Pd2Bi (space group I4/mmm) by r2SCAN → colour CIELAB (L*) 77, colour CIELAB (a*) 3, colour CIELAB (b*) -1, colour CIELAB (C*) 3
LaYIrPd (space group F-43m) by r2SCAN → colour CIELAB (L*) 74, colour CIELAB (a*) 5, colour CIELAB (b*) 1, colour CIELAB (C*) 5
Y6AgS5 (space group C2/m) by r2SCAN → colour CIELAB (L*) 83, colour CIELAB (a*) -1, colour CIELAB (b*) 16, colour CIELAB (C*) 16
Sc5Pt6Al (space group Immm) by r2SCAN → colour CIELAB (L*) 76, colour CIELAB (a*) 4, colour CIELAB (b*) 32, colour CIELAB (C*) 32
BaPd2Si2 (space group Cmcm) by r2SCAN → colour CIELAB (L*) 75, colour CIELAB (a*) -1, colour CIELAB (b*) 10, colour CIELAB (C*) 10
Sc6FeBi2 (space group P-62m) by r2SCAN → colour CIELAB (L*) 72, colour CIELAB (a*) 2, colour CIELAB (b*) 2, colour CIELAB (C*) 3
LaMg2CuAu4 (space group R-3m) by r2SCAN → colour CIELAB (L*) 85, colour CIELAB (a*) 0.00, colour CIELAB (b*) 9, colour CIELAB (C*) 9
Y2TiPt3Ge4 (space group P-4m2) by r2SCAN → colour CIELAB (L*) 76, colour CIELAB (a*) -2, colour CIELAB (b*) 5, colour CIELAB (C*) 6